Calculated properties

r2SCAN meta-GGA gives monoclinic AgCO3 (space group C2/c, monoclinic) (at 300 K) a frequency below which heat is carried in 100 nm grains (50%) of 65 cm-1 and a frequency below which heat is carried in 100 nm grains (90%) of 177 cm-1.
r2SCAN meta-GGA gives hexagonal AlCa3Na3P4 (space group P6_3mc, hexagonal) (at 600 K) a frequency below which heat is carried in 100 nm grains (50%) of 53 cm-1 and a frequency below which heat is carried in 100 nm grains (90%) of 195 cm-1.
r2SCAN meta-GGA gives orthorhombic CuMgO4Rh (space group Imma, orthorhombic) (at 600 K) a frequency below which heat is carried in 100 nm grains (50%) of 89 cm-1 and a frequency below which heat is carried in 100 nm grains (90%) of 229 cm-1.
r2SCAN+rVV10 predicts that monoclinic I2OTa (space group C2/m, monoclinic) (at 300 K) has a frequency below which heat is carried in 100 nm grains (50%) of 79 cm-1 and a frequency below which heat is carried in 100 nm grains (90%) of 238 cm-1.